{"formula": "LaFeAl2O6", "sg": "R3", "xc": "HSE06", "remark": "not the ground state", "calculated widest gap near the Fermi level [eV]": 3.640, "calculated gap between filled and empty levels [eV]": 3.640, "largest spin moment on one atom [μB]": 4.153}
{"formula": "Ca6TiO8", "sg": "Fm-3m", "case": "p-type conduction", "xc": "HSE06 + spin-orbit coupling", "Seebeck coefficient at 600 K (doping 1e+18 per cm³) [μV/K]": 811, "Seebeck coefficient at 600 K (doping 1e+19 per cm³) [μV/K]": 613, "Seebeck coefficient at 600 K (doping 1e+20 per cm³) [μV/K]": 416, "Seebeck coefficient at 600 K (doping 1e+21 per cm³) [μV/K]": 225}
{"formula": "NbSbO4", "sg": "Pna21", "case": "start: r²SCAN, carriers: holes", "xc": "G0W0 from r²SCAN, with spin-orbit coupling where it matters, averaged at 300 K, over all directions", "mean hole mass by G0W0 [mₑ]": 2.64}
{"formula": "C11H11N5O7", "sg": "Cc", "xc": "r²SCAN+rVV10", "calculated band gap [eV]": 2.18}
{"formula": "PbCoHBP2O9", "sg": "P-1", "xc": "r²SCAN+U", "electrons per atom (filled shells, H 1s)": 0.3, "band centre from the valence band top (filled shells, H 1s) [eV]": -7.35, "electrons per atom (filled shells, B 2p)": 1.1, "band centre from the valence band top (filled shells, B 2p) [eV]": -7.37, "electrons per atom (filled shells, P 3p)": 1.1, "band centre from the valence band top (filled shells, P 3p) [eV]": -6.08}
{"formula": "Cu0.083Ni0.917Nb2O6", "sg": "Pbcn", "case": "random mixed crystal", "xc": "r²SCAN+U", "mixing energy [meV/atom]": 0.7, "interaction parameter [eV per shared site]": 0.078, "net spin moment [μB/atom]": 0.21, "density [g/cm³]": 5.61, "volume above Vegard's law [%]": 0.0}
{"formula": "Ba2Mg2Zn", "sg": "C2/c", "xc": "r²SCAN", "field gradient Vzz (Ba) [×10²¹ V/m²]": -4.29, "field gradient's asymmetry (Ba)": 0.83, "quadrupole coupling size (Ba) [MHz]": 24.5, "highest NQR line (Ba) [MHz]": 13.6, "field gradient Vzz (Mg) [×10²¹ V/m²]": -0.74, "field gradient's asymmetry (Mg)": 0.96}
{"formula": "InVI3(0 1 0) surface", "sg": "Cmcm", "case": "against: Si", "xc": "r²SCAN+rVV10", "surface semilocal ionisation energy [eV]": 4.55, "surface semilocal electron affinity [eV]": 3.20}
{"formula": "NbGeSb", "sg": "I4/mmm", "xc": "r²SCAN", "formation energy [eV/atom]": -0.20}
{"formula": "CsKCaBr4", "sg": "I4mm", "xc": "r²SCAN+rVV10", "field gradient Vzz (Cs) [×10²¹ V/m²]": -3.74, "field gradient's asymmetry (Cs)": 0.00, "quadrupole coupling size (Cs) [MHz]": 0.310, "highest NQR line (Cs) [MHz]": 0.066, "field gradient Vzz (K) [×10²¹ V/m²]": -0.67, "field gradient's asymmetry (K)": 0.00}
{"formula": "TiPt8", "sg": "I4/mmm", "xc": "r²SCAN", "percent change of axes for 1 percent of volume (a)": 0.34, "percent change of axes for 1 percent of volume (c)": 0.33}
{"formula": "Er2Ni2In", "sg": "P4/mbm", "xc": "r²SCAN", "mean Bader charge (Er) [e]": 1.45, "mean Bader charge (Ni) [e]": -1.12, "mean Bader charge (In) [e]": -0.67}
{"formula": "NiPdCu2", "sg": "P4/mmm", "xc": "r²SCAN", "electrons per atom (filled shells, Ni 3d)": 8.9, "band centre from the Fermi level (filled shells, Ni 3d) [eV]": -1.53, "electrons per atom (filled shells, Pd 4d)": 9.5, "band centre from the Fermi level (filled shells, Pd 4d) [eV]": -3.23, "electrons per atom (filled shells, Cu 3d)": 9.8, "band centre from the Fermi level (filled shells, Cu 3d) [eV]": -2.67}
{"formula": "Eu2PdH4(1 0 0) surface", "sg": "Pnma", "case": "terminated by a half-occupied layer of Eu2H2 over Eu, 3 H, Pd, Pd, 3 H, Eu and Eu2H2, from the bulk band edges", "xc": "r²SCAN", "remark": "The ionisation energy lies outside the usual range, so it may be wrong", "surface ionization energy [eV]": 1.74}
{"formula": "Ti4Cr", "sg": "I4/m", "case": "+3% biaxial strain in the (001) plane, other dimensions held", "xc": "PBEsol", "remark": "without LO-TO splitting", "highest zone-center phonon [cm-1]": 246}
{"formula": "Nb6Mo5Pd", "sg": "Immm", "xc": "r²SCAN", "states at the Fermi level [per eV per atom]": 0.50}
{"formula": "Ba3RuO6", "sg": "C2/m", "xc": "r²SCAN", "states at the Fermi level per eV per atom of its element (Ba 5d)": 0.089, "states at the Fermi level per eV per atom of its element (Ru 4d)": 1.89, "states at the Fermi level per eV per atom of its element (O 2p)": 0.41}
{"formula": "CaHf2Ir2", "sg": "I4/mmm", "xc": "PET-OMat-S (machine-learned potential)", "volume [Å³/atom]": 22.3}
{"formula": "ScSi", "sg": "I41/amd", "case": "spin-orbit: if heavy", "xc": "r²SCAN", "phonon-limited resistivity at 300 K along the best direction in r2SCAN, with any correction for spin-orbit coupling [μΩ cm]": 33.72, "ratio of the highest to the lowest resistivity by direction in r2SCAN, with any correction for spin-orbit coupling": 1.47, "phonon-limited resistivity at 77 K by Ziman's formula in r2SCAN, with any correction for spin-orbit coupling [μΩ cm]": 3.05, "rise of the phonon-limited resistivity with temperature at 300 K in r2SCAN, with any correction for spin-orbit coupling [% per K]": 0.409, "Drude lifetime of the electrons at 300 K [fs]": 15.1, "plasma energy in r2SCAN [eV]": 2.93}
{"formula": "Y4MgS7", "sg": "Cm", "xc": "r²SCAN", "gap slope with pressure [meV/GPa]": -34.0, "calculated gap slope with log volume [eV]": 2.61, "calculated least direct gap slope with log volume [eV]": 2.10, "hydrostatic bulk modulus [GPa]": 76.8}
{"formula": "Nb2Ti2CN3", "sg": "P2/m", "xc": "PBEsol", "bulk modulus [GPa]": 308}
{"formula": "AgNi2AlO4", "sg": "I-42m", "case": "+2.4% biaxial strain in the (110) plane", "xc": "SevenNet-l3i5 (machine-learned potential)", "lowest optical phonon at the zone centre (negative if imaginary) [cm⁻¹]": 51.85}
{"formula": "Sn0.75Ge0.25Se", "sg": "Pnma", "case": "random mixed crystal", "xc": "r²SCAN+rVV10", "mean nearest neighbour distances (Ge–Se) [Å]": 2.57, "mean nearest neighbour distances (Sn–Se) [Å]": 2.76}
{"formula": "CuZnGaSe3", "sg": "Cm", "case": "conduction electrons", "xc": "r²SCAN + spin-orbit coupling", "remark": "The undoped crystal's own electrons and holes change the coefficient by 10 μV/K or more up to 10¹⁸ per cm³ at 600 K and up to 10¹⁸ at 900 K, and the second set's often at heavier doping and lower temperature too. Those values hang on the gap, and on giving electrons and holes the same relaxation time. r2SCAN usually makes a gap too narrow. HSE06 gives these bands a gap of 1.17 eV", "Seebeck coefficient at 900 K (doping 1e+18 per cm³) [μV/K]": -183, "Seebeck coefficient at 900 K (doping 1e+19 per cm³) [μV/K]": -176, "Seebeck coefficient at 900 K (doping 1e+20 per cm³) [μV/K]": -105}
{"formula": "Cu4O3", "sg": "I-43d", "xc": "r²SCAN", "density [g/cm³]": 5.69, "energy above competing phases [meV/atom]": 217, "cohesive energy [eV/atom]": 3.87, "states at Fermi level [per eV per atom]": 0.49, "observed": "Cu4O3 (paramelaconite, tetragonal, I41/amd): density = 6.04 g/cm³"}
{"formula": "Ba3MoOSe4", "sg": "Cm", "xc": "r²SCAN", "calculated least direct gap [eV]": 0.48}
{"formula": "HfCuNiAl", "sg": "F-43m", "xc": "SevenNet-l3i5 (machine-learned potential)", "bulk modulus [GPa]": 118}
{"formula": "ZrW3S7Se", "sg": "P3m1", "xc": "r²SCAN+rVV10", "density [g/cm³]": 6.784, "mean distance to the nearest neighbour [Å]": 2.462, "lattice constant a [Å]": 3.367, "lattice constant c [Å]": 23.59, "mean distance from the W site to its 6 nearest neighbours [Å]": 2.454}
{"formula": "Bi3In5S12", "sg": "C2/m", "case": "N substituting for S, Wyckoff site 4i, x = 0.19, y = 0, z = 0.35", "xc": "r²SCAN with HSE06 band edges", "remark": "further charges may be stable", "emission width at 300 K (electron capture at charge 0) [eV]": 0.45}
{"formula": "diamond cubic Si", "sg": "Fd-3m", "case": "N on Si's site next to interstitial C", "xc": "HSE06", "binding energy (positive if they attract) (Fermi level at the valence band's top) [eV]": 2.97, "binding energy (positive if they attract) (Fermi level at mid-gap) [eV]": 3.33, "binding energy (positive if they attract) (Fermi level at the conduction band's bottom) [eV]": 3.15, "binding energy (positive if they attract) (between neutral defects) [eV]": 3.33}
{"formula": "Fr2Na3I2Cl3", "sg": "Cm", "xc": "PBEsol", "formation energy [eV/atom]": -1.69}
{"formula": "monoclinic BiMnO3", "sg": "C2/c", "xc": "PBEsol", "magnetic moment [μB/atom]": 0.80, "observed": "saturation moment per atom = 0.72 μB (monoclinic perovskite)"}